{"compound": "Chevrel LiMo6S8", "method": "r²SCAN", "C11 [GPa]": 98.5, "C12 [GPa]": 46.7, "C13 [GPa]": 52.4, "C33 [GPa]": 160, "C44 [GPa]": 38.8, "C14 [GPa]": 15.4}
{"compound": "Ti10RhSb5", "space_group": "I422", "method": "r²SCAN", "C11 [GPa]": 246, "C12 [GPa]": 101, "C13 [GPa]": 69.0, "C33 [GPa]": 228, "C44 [GPa]": 42.5, "C66 [GPa]": 87.2}
{"compound": "monoclinic C9H9Br2CuN2", "space_group": "C2/m", "method": "r2SCAN+rVV10", "C11 [GPa]": 24.6, "C12 [GPa]": 5.2, "C13 [GPa]": 17.1, "C22 [GPa]": 33.3, "C23 [GPa]": 6.9, "C33 [GPa]": 30.0}
{"compound": "monoclinic C14H19N3", "space_group": "P2_1", "method": "r2SCAN+rVV10", "C11 [GPa]": 17.3, "C12 [GPa]": 7.4, "C13 [GPa]": 8.1, "C22 [GPa]": 21.3, "C23 [GPa]": 3.8, "C33 [GPa]": 28.4}